{"formula": "scheelite-type LuVO4", "sg": "I41/a, no. 88", "case": "C substituting for O (C_O), sublattice concentration 1/16", "xc": "r²SCAN", "a-axis length [angstrom]": 5.007, "c-axis lattice parameter [angstrom]": 11.01, "⟨dNN⟩ at the dopant site [angstrom]": 1.876, "change in cell volume per atom [%]": 1.694}
{"formula": "GeSb4STe6", "sg": "P-3m1", "xc": "r2SCAN+rVV10", "a-axis length [angstrom]": 4.215, "c-axis lattice parameter [angstrom]": 23.75}
{"formula": "CaZrV2O8", "sg": "I-4m2, no. 119", "case": "W substituting for vanadium (W_V) (site 1 of 2), sublattice concentration 1/6", "xc": "r²SCAN", "a-axis length [angstrom]": 7.041, "c-axis lattice parameter [angstrom]": 6.192, "average bond length at the dopant site (4 nearest neighbors) [angstrom]": 1.773, "change in cell volume per atom [%]": 1.676}
{"formula": "YTaN2O", "sg": "Pmc21, no. 26", "xc": "r²SCAN", "a-axis length [angstrom]": 3.959, "length of lattice vector b [angstrom]": 5.566, "c-axis lattice parameter [angstrom]": 5.720, "density [g/cm³]": 8.270, "average distance from each atom to its closest neighbor [angstrom]": 2.029}
{"formula": "VB3", "sg": "C2/m, no. 12", "case": "Ga substituting for B (Ga_B) (4-fold site), sublattice concentration 1/18", "xc": "r²SCAN", "a-axis length [angstrom]": 7.753, "length of lattice vector b [angstrom]": 2.980, "c-axis lattice parameter [angstrom]": 5.964, "change in cell volume per atom [%]": 5.229}
{"formula": "Co3PtPd", "sg": "R3m, no. 160", "case": "moments aligned ferromagnetically", "xc": "r²SCAN", "a-axis length [angstrom]": 2.645, "c-axis lattice parameter [angstrom]": 31.65, "density [g/cm³]": 12.42, "average distance from each atom to its closest neighbor [angstrom]": 2.543}
{"formula": "K2Cd2STeSe", "sg": "Cm, no. 8", "case": "under biaxial strain of -1.5% in the (001) plane", "xc": "HSE06", "a-axis length [angstrom]": 14.49, "length of lattice vector b [angstrom]": 4.399, "c-axis lattice parameter [angstrom]": 8.190, "density [g/cm³]": 4.053, "average distance from each atom to its closest neighbor [angstrom]": 2.754, "minimum first-shell distance around Se [angstrom]": 2.699}
{"formula": "Ti6Ga2C", "sg": "P-62m", "xc": "r²SCAN", "a-axis length [angstrom]": 6.942, "c-axis lattice parameter [angstrom]": 3.177, "density [g/cm³]": 5.493, "average distance from each atom to its closest neighbor [angstrom]": 2.488}